{"compound": "InHg2RbF8", "space_group": "P-1, no. 2", "method": "r2SCAN meta-GGA", "electron effective mass for density of states calculations [m_e]": 0.62, "effective density of states at the conduction band edge at 300 K [cm^-3]": 1.2e+19, "energy offset of the second conduction band from the first [eV]": 1.94, "valence-band hole effective mass [m_e]": 2.4, "hole DOS mass mdh [m_e]": 3.1, "VB effective density of states at 300 K [cm^-3]": 1.4e+20}
{"compound": "NdP3O9", "space_group": "C2221", "method": "r2SCAN meta-GGA", "electron effective mass for density of states calculations [m_e]": 0.58, "effective density of states at the conduction band edge at 300 K [cm^-3]": 1.1e+19, "energy offset of the second conduction band from the first [eV]": 0.36, "valence-band hole effective mass [m_e]": 3.5, "hole DOS mass mdh [m_e]": 8.6, "VB effective density of states at 300 K [cm^-3]": 6.3e+20}